First-principles data

r2SCAN+rVV10 gives SnSb (tin antimonide) (I4mm, #107) a unscreened plasma energy of free electrons of 7.01 eV, a least unscreened plasma energy over polarisations of 2.75 eV, a lowest plasmon of 14.57 eV, an interband onset of 0.68 eV, a plasmonic quality −ε1/ε2 at 633 nm of 0.39 and a sunlight absorbed by an opaque piece of 33 %. DFT (r2SCAN) gives the Sc-Mg-Ga compound Sc<sub>3</sub>Mg<sub>2</sub>Ga<sub>4</sub> (C2/m, #12) a unscreened plasma energy of free electrons of 3.58 eV, a least unscreened plasma energy over polarisations of 3.29 eV, a lowest plasmon of 14.04 eV, a sunlight absorbed by an opaque piece of 43 %, a daylight through a 10 nm film of 26 % and a width of hyperbolic range of 0.00 eV. DFT (r2SCAN) gives Sr<sub>2</sub>Ir<sub>12</sub>Si<sub>7</sub> (strontium iridium silicide) (P-6, #174) a unscreened plasma energy of free electrons of 1.74 eV, a least unscreened plasma energy over polarisations of 1.30 eV, a lowest plasmon of 21.32 eV, a sunlight absorbed by an opaque piece of 45 %, a daylight through a 10 nm film of 22 % and a width of hyperbolic range of 0.00 eV. DFT (r2SCAN) predicts that the Ca-La-Rh compound CaLa<sub>3</sub>Rh (Pm-3m, #221) has a unscreened plasma energy of free electrons of 3.00 eV, a lowest plasmon of 9.81 eV, a plasmonic quality −ε1/ε2 at 633 nm of 0.30, a sunlight absorbed by an opaque piece of 41 %, a daylight through a 10 nm film of 33 % and a mean interband ε2 from 800 to 2500 nm of 35. DFT (r2SCAN) predicts that Pd<sub>14</sub>AgSb (palladium silver antimonide) (P4/mmm, #123) has a unscreened plasma energy of free electrons of 3.90 eV, a least unscreened plasma energy over polarisations of 3.61 eV, a plasmonic quality −ε1/ε2 at 633 nm of 0.61, a sunlight absorbed by an opaque piece of 30 %, a daylight through a 10 nm film of 23 % and a width of hyperbolic range of 0.00 eV. DFT (r2SCAN) gives the Zr-Ga-Sn compound Zr<sub>5</sub>Ga<sub>2</sub>Sn<sub>2</sub> (Cmce, #64) a unscreened plasma energy of free electrons of 2.35 eV, a least unscreened plasma energy over polarisations of 1.50 eV, a lowest plasmon of 15.92 eV, a sunlight absorbed by an opaque piece of 49 %, a daylight through a 10 nm film of 30 % and a width of hyperbolic range of 0.00 eV. DFT (r2SCAN) gives the Mg-Hf-Cu compound MgHf<sub>2</sub>Cu<sub>6</sub> (P6/mmm, #191) a unscreened plasma energy of free electrons of 4.80 eV, a least unscreened plasma energy over polarisations of 4.13 eV, a lowest plasmon of 14.03 eV, a plasmonic quality −ε1/ε2 at 633 nm of 0.89, a sunlight absorbed by an opaque piece of 32 % and a daylight through a 10 nm film of 34 %. DFT (r2SCAN) gives the La-Ag-Ga-Al compound La<sub>2</sub>Ag<sub>3</sub>Ga<sub>4</sub>Al (P-4m2, #115) a unscreened plasma energy of free electrons of 4.66 eV, a least unscreened plasma energy over polarisations of 3.59 eV, a lowest plasmon of 12.84 eV, a plasmonic quality −ε1/ε2 at 633 nm of 0.31, a sunlight absorbed by an opaque piece of 40 % and a daylight through a 10 nm film of 28 %. DFT (r2SCAN) gives the Cu-Al compound CuAl (C2/m, #12) a unscreened plasma energy of free electrons of 6.52 eV, a least unscreened plasma energy over polarisations of 5.96 eV, a lowest plasmon of 16.91 eV, a plasmonic quality −ε1/ε2 at 633 nm of 0.16, a sunlight absorbed by an opaque piece of 31 % and a daylight through a 10 nm film of 10 %. DFT (r2SCAN) predicts that the Mg-Zn-In compound MgZn<sub>10</sub>In (Pmmm, #47) has a unscreened plasma energy of free electrons of 7.32 eV, a least unscreened plasma energy over polarisations of 7.06 eV, a lowest plasmon of 11.69 eV, a plasmonic quality −ε1/ε2 at 633 nm of 1.1, a sunlight absorbed by an opaque piece of 16 % and a daylight through a 10 nm film of 12 %. DFT (r2SCAN) gives the Ni-Pt-Al compound Ni<sub>3</sub>PtAl<sub>4</sub> (P4/mmm, #123) a unscreened plasma energy of free electrons of 6.61 eV, a least unscreened plasma energy over polarisations of 6.18 eV, a lowest plasmon of 19.19 eV, a sunlight absorbed by an opaque piece of 37 %, a daylight through a 10 nm film of 41 % and a width of hyperbolic range of 0.00 eV. DFT (r2SCAN) predicts that TaSi<sub>2</sub> (tantalum silicide) (I4/mmm, #139) has a unscreened plasma energy of free electrons of 5.85 eV, a least unscreened plasma energy over polarisations of 5.04 eV, a lowest plasmon of 20.82 eV, a sunlight absorbed by an opaque piece of 47 %, a daylight through a 10 nm film of 23 % and a width of hyperbolic range of 0.00 eV. Measurements on TaSi2 (P6222) find a plasma energy of 3.45 eV (optical). DFT (r2SCAN) predicts that La<sub>6</sub>Zn<sub>5</sub>Ge (lanthanum zinc germanide) (Cmmm, #65) has a unscreened plasma energy of free electrons of 2.71 eV, a least unscreened plasma energy over polarisations of 2.43 eV, a lowest plasmon of 12.08 eV, a plasmonic quality −ε1/ε2 at 633 nm of 0.30, a sunlight absorbed by an opaque piece of 39 % and a daylight through a 10 nm film of 24 %. DFT (r2SCAN) predicts that the Ca-Zn-Ga compound Ca<sub>3</sub>Zn<sub>2</sub>Ga<sub>9</sub> (Immm, #71) has a unscreened plasma energy of free electrons of 5.01 eV, a least unscreened plasma energy over polarisations of 4.60 eV, a lowest plasmon of 13.39 eV, a sunlight absorbed by an opaque piece of 33 %, a daylight through a 10 nm film of 14 % and a width of hyperbolic range of 0.00 eV. DFT (r2SCAN) predicts that the Nb-Ni-Ag compound NbNi<sub>4</sub>Ag (F-43m, #216) has a unscreened plasma energy of free electrons of 2.34 eV, a lowest plasmon of 9.08 eV, a plasmonic quality −ε1/ε2 at 633 nm of 0.22, a sunlight absorbed by an opaque piece of 36 %, a daylight through a 10 nm film of 19 % and a mean interband ε2 from 800 to 2500 nm of 69. DFT (r2SCAN) predicts that NbW5Mo2 (I4/mmm) has a unscreened plasma energy of free electrons of 7.33 eV, a lowest plasmon of 15.37 eV, a sunlight absorbed by an opaque piece of 36 %, a daylight through a 10 nm film of 17 %, a width of hyperbolic range of 0.00 eV and a mean interband ε2 from 800 to 2500 nm of 27. r2SCAN+rVV10 predicts that the Mg-Ga-Bi compound MgGaBi (Pnma, #62) has a unscreened plasma energy of free electrons of 2.72 eV, a least unscreened plasma energy over polarisations of 2.30 eV, a lowest plasmon of 12.98 eV, a plasmonic quality −ε1/ε2 at 633 nm of 0.30, a sunlight absorbed by an opaque piece of 35 % and a daylight through a 10 nm film of 15 %. DFT (r2SCAN) gives Y<sub>3</sub>Au<sub>2</sub>Ge<sub>4</sub> (yttrium gold germanide) (C2/m, #12) a unscreened plasma energy of free electrons of 3.18 eV, a least unscreened plasma energy over polarisations of 2.72 eV, a lowest plasmon of 14.66 eV, a sunlight absorbed by an opaque piece of 48 %, a daylight through a 10 nm film of 27 % and a width of hyperbolic range of 0.00 eV. DFT (r2SCAN) gives the Sc-Zn-Al compound Sc<sub>3</sub>Zn<sub>2</sub>Al (P4/mmm, #123) a unscreened plasma energy of free electrons of 3.64 eV, a least unscreened plasma energy over polarisations of 3.38 eV, a lowest plasmon of 13.73 eV, a plasmonic quality −ε1/ε2 at 633 nm of 0.06, a sunlight absorbed by an opaque piece of 47 % and a daylight through a 10 nm film of 24 %. DFT (r2SCAN) predicts that the Y-Sc-Ir compound YSc<sub>3</sub>Ir<sub>4</sub> (P4/mmm, #123) has a unscreened plasma energy of free electrons of 4.88 eV, a least unscreened plasma energy over polarisations of 4.12 eV, a lowest plasmon of 2.52 eV, a width of clear window above plasmon of 0.00 eV, a plasmonic quality −ε1/ε2 at 633 nm of 0.84 and a sunlight absorbed by an opaque piece of 37 %. DFT (r2SCAN) gives the La-Y-Pd compound LaY<sub>3</sub>Pd<sub>2</sub> (Pmc2<sub>1</sub>, #26) a unscreened plasma energy of free electrons of 2.16 eV, a least unscreened plasma energy over polarisations of 1.88 eV, a lowest plasmon of 11.68 eV, a plasmonic quality −ε1/ε2 at 633 nm of 0.30, a sunlight absorbed by an opaque piece of 45 % and a daylight through a 10 nm film of 34 %. DFT (r2SCAN) gives the K-Au-In compound KAuIn<sub>3</sub> (I4mm, #107) a unscreened plasma energy of free electrons of 5.44 eV, a least unscreened plasma energy over polarisations of 4.86 eV, a lowest plasmon of 9.62 eV, a plasmonic quality −ε1/ε2 at 633 nm of 0.66, a sunlight absorbed by an opaque piece of 35 % and a daylight through a 10 nm film of 32 %. DFT (r2SCAN) predicts that the Y-Sc-Pt compound Y<sub>2</sub>ScPt<sub>9</sub> (P4/mmm, #123) has a unscreened plasma energy of free electrons of 4.59 eV, a least unscreened plasma energy over polarisations of 4.41 eV, a lowest plasmon of 12.59 eV, a sunlight absorbed by an opaque piece of 43 %, a daylight through a 10 nm film of 11 % and a width of hyperbolic range of 0.00 eV. DFT (r2SCAN) gives SrNi4Ge6 (I-42m) a unscreened plasma energy of free electrons of 3.58 eV, a least unscreened plasma energy over polarisations of 3.35 eV, a lowest plasmon of 16.32 eV, a sunlight absorbed by an opaque piece of 41 %, a daylight through a 10 nm film of 18 % and a width of hyperbolic range of 0.00 eV.